{"compound": "Mg4Te3S", "space_group": "#25", "system": "Na interstitial", "method": "r2SCAN+rVV10", "remark": "may include the filling of a band", "binding energy of one added Na atom [eV]": -0.85, "voltage for one added Na atom [V]": -0.85}